First-principles data

Ba2MgH2O2 in I4/mmm
functional: HSE06
calculated smallest direct gap: 4.32 eV
calculated band gap including spin-orbit coupling: 4.32 eV
mass density: 4.72 g cm⁻³
energy above the convex hull of competing phases: 11 meV atom⁻¹